| crystal | symmetry | theory | ω_p [eV] | root-mean-square Fermi velocity [×10⁵ m/s] | ρ_0λ product [×10⁻¹⁶ Ω m²] | smallest intraband plasma frequency [eV] | highest plasma frequency ω_p in any direction [eV] | figure of merit ρλ along the optimal transport axis [×10⁻¹⁶ Ω m²] |
|---|---|---|---|---|---|---|---|---|
| La3AgZn8 | #160 | r²SCAN | 3.11 | 4.02 | 22.0 | 2.91 | 3.20 | 20.7 |